According to r²SCAN+rVV10, CrO(PO$_4$) (space group P4/n) has an incompressibility of 55 GPa.